Computed values

[HSE06] CuSrO2 (Cmmm): calculated electronic band gap = 0.00 eV; vs observed: CuSrO2 (phase not stated): optical gap = 1.8 eV
[r²SCAN with spin–orbit coupling] Au2Na3RbSb2 (Pm): spin-orbit-induced spin splitting in the valence band = 8 meV, valence-band spin-splitting coefficient α = 0.24 eV Å, conduction-electron spin splitting = 11 meV, conduction-band spin-splitting coefficient α = 0.77 eV Å
[r2SCAN] Al4Rh5Ta (P4/mmm): width of the hyperbolic region = 0.00 eV, average interband ε₂ between 800 and 2500 nm = 27
[r2SCAN] V2ZrCaO8 (I-4m2): electron Fröhlich coupling constant = 2.36, electron polaron binding energy = 168 meV, electron polaron effective mass = 1.6 mₑ, α_h = 5.03, hole polaron binding energy = 374 meV, hole effective mass including the polaron correction = 19 mₑ